Simulation summary

With DFT-PBE, we obtain for NbO₄Ta [Cmmm] a unit-cell volume of 144.0 Å³, a number of formula units Z of 2 and a volume per atom of 12.00 Å³.

With CHGNet 0.3.0 (machine-learned potential), we obtain for Sr3FeTeO7 [I4mm] a volume of the conventional unit cell of 351.0 Å³, a number of atoms in the cell of 24 and a volume per atom of 14.62 Å³.

With DFT-PBE, we obtain for CaO₇Sr₂Ti₂ [I4mm] a unit cell volume (Z = 2) of 309.8 Å³ and a volume per atom of 12.91 Å³.

Calculations on ordered Ta₀.₅Nb₀.₅P [Imm2] with PET-MAD-S 1.6+D3(BJ) (machine-learned potential) yield a cell volume (8 atoms) of 124.6 Å³.

Calculations on Lu2ZrO5 [Cmcm] with DFT-r2SCAN yield a unit cell volume of 478.4 Å³ and a number of formula units Z of 4.

Calculations on LuO₉Sc₂Y₃ [P3m1] with MACE-MPA-0 (machine-learned potential) yield a unit-cell volume of 192.4 Å³ and a number of atoms in the cell of 15.

With HISS, we obtain for GeSeY₂ [R3̄m] a conventional cell volume (hexagonal axes, Z = 3) of 300.9 Å³.

Calculations on β-HgS [F4̄3m] with optPBE-vdW yield a volume of the conventional unit cell of 219.6 Å³, a number of atoms in the cell of 8 and a volume per atom of 27.45 Å³.